r2SCAN run on monoclinic Zr3Sc2N4 [C2/m] finished: intermediate-to-maximum principal plasma frequency ratio = 0.91, solar absorption efficiency of a flat surface = 44 %, visible light transmittance of a film 10 nm thick = 31 %, plasmonic FOM (−Re ε/Im ε) at 633 nm = 0.27, optical reflectance for 633 nm light = 57 %, polarization contrast in reflectance at 633 nm = 18 points